First-principles data

Calculations on MgCo3B2 (P6_422) with r2SCAN yield a logarithmic volume derivative of the magnetic moment of 2.72 and a bulk modulus B of 196 GPa.
With r2SCAN, we obtain for La3Co7Zn2 (R-3m) a logarithmic volume derivative of the magnetic moment of 1.05 and a bulk modulus B of 88.3 GPa.
With r²SCAN+rVV10, we obtain for TaNb2Te4S2 (P3m1) a logarithmic volume derivative of the magnetic moment of 1.51 and a bulk modulus B of 27.9 GPa.
With r2SCAN, we obtain for FeCo2PtN (P4/mmm) a logarithmic volume derivative of the magnetic moment of 0.32 and a bulk modulus B of 234 GPa.
Calculations on In2CrF4 (P2/m) with r²SCAN+U+rVV10 yield a logarithmic volume derivative of the magnetic moment of -0.03.
With r2SCAN, we obtain for Hf4CoNi3 (Pmm2) a logarithmic volume derivative of the magnetic moment of 4.25 and a bulk modulus B of 158 GPa.
Calculations on Ti2MnRh3 (P4/mmm) with r2SCAN yield a logarithmic volume derivative of the magnetic moment of 0.26 and a bulk modulus B of 189 GPa.
With r2SCAN, we obtain for VIrSi (P-6m2) a logarithmic volume derivative of the magnetic moment of 3.59 and a bulk modulus B of 206 GPa.